First-principles data

monoclinic Pt$_{3}$NiSi$_{4}$ [#11] by DFT (LDA) -> volume of the conventional unit cell (16 atoms) 222.4 Å³, volume per atom 13.90 Å³
monoclinic ZnAgBaO$_{3}$ [#14] by DFT (r2SCAN) -> unit-cell volume 389.3 Å³, number of atoms in the cell 24
trigonal PbSr$_{5}$S$_{6}$ [#162] by r²SCAN0 -> volume of the unit cell 330.9 Å³, number of atoms in the cell 12
Heusler Co$_{2}$MnSi by DFT (PBEsol) -> volume of the conventional unit cell (Z = 4) 171.9 Å³
tetragonal AuMg$_{2}$BaSi [#107] by DFT (r2SCAN) -> unit cell volume (10 atoms) 244.9 Å³
rhombohedral Sr$_{2}$TlIO$_{6}$ [#146] by DFT (r2SCAN) -> unit cell volume (hexagonal axes, Z = 3) 513.3 Å³
orthorhombic SnHfO$_{4}$ [#51] by DFT (r2SCAN) -> unit cell volume (Z = 2) 243.8 Å³
tetragonal Cd$_{2}$KRbCl$_{6}$ [#123] by DFT (PBE) -> conventional cell volume 290.2 Å³, number of atoms in the cell 10
alpha-Sn by GFN1-xTB (tight binding) -> unit cell volume 275.4 Å³, number of atoms in the cell 8
orthorhombic Cr$_{2}$B$_{3}$ [#63] by DFT (r2SCAN) -> volume of the conventional unit cell 159.2 Å³, number of formula units Z 4
trigonal Sn$_{2}$Bi$_{2}$S$_{5}$ [#164] by HSE06+D3 -> unit cell volume 217.8 Å³, number of formula units Z 1
trigonal Zn$_{3}$CdMg$_{2}$Se$_{6}$ [#156] by MACE-MPA-0 (machine-learned potential) -> unit-cell volume (12 atoms) 246.2 Å³
MgHg3ZnTe5 [R3m] by DFT (r2SCAN) -> unit-cell volume (hexagonal axes, 30 atoms) 1012 Å³
hexagonal SnV$_{3}$C$_{2}$ [#194] by optB86b-vdW -> volume of the conventional unit cell 142.1 Å³, number of atoms in the cell 12
monoclinic CdN$_{2}$H$_{5}$I [#8] by optB86b-vdW -> unit cell volume 252.0 Å³, number of atoms in the cell 18, volume per atom 14.00 Å³
trigonal SnO$_{2}$ [#152] by DFT (PBE) -> unit-cell volume 165.2 Å³, number of atoms in the cell 9